Simulation summary

PBEsol+DMFT run on Ni3Sb (111) [No. 221], 6.4-Å-thick slab finished: Sommerfeld constant = 7.476 mJ/(mol K²)
r²SCAN run on Fe2P-type Pt2Ge [P-62m] finished: energy above the hull (EAH) = 68 meV per atom, cohesive energy (E_coh) = 5.44 eV per atom, N(EF) = 0.19 per eV per atom, Sommerfeld constant without mass enhancement = 1.35 mJ/(mol K²), density = 16.55 g/cm³, ΔEf with SOC = -0.309 eV per atom
PBEsol+DMFT run on TiCo2Al [No. 123], at the lattice parameters of MnCo2Al finished: Sommerfeld constant = 11.224 mJ/(mol K²)
PBEsol+DMFT run on SrOsFeS6 [No. 162] finished: Sommerfeld constant = 19.647 mJ/(mol K²)